Compound  Symmetry  System  Method  Defect formation energy at mid-gap [eV]
monoclinic Na2Te2O5  C2/c  V_Te, Wyckoff site 8f, x = 0.06, y = 0.5, z = 0.18, optimal growth conditions for forming this defect  r2SCAN with HSE06 band edges  1.34